Computed values

Formula	Space group	System	Method	Remark	Surface IE (semilocal DFT) [eV]	Surface electron affinity (semilocal DFT) [eV]
(100) Li$_2$BeGeSe$_4$ surface	I-4, No. 82	against: water	r²SCAN+rVV10	a learned potential puts a cut that couldn't be used 0.05 J/m² lower	6.44	4.18